1. NaSb in P2_1/c: r²SCAN+rVV10 volume of the unit cell 464.0 Å³, number of atoms in the cell 16
2. stannite Ag2ZnSnS4: CHGNet 0.3.0 (machine-learned potential) volume of the unit cell 377.5 Å³, number of formula units Z 2
3. LaInH6 in R-3m: r²SCAN volume of the unit cell (hexagonal axes, Z = 3) 262.3 Å³
4. InAl2As2Sb in P3m1: PBEsol volume of the unit cell 159.5 Å³, number of formula units Z 1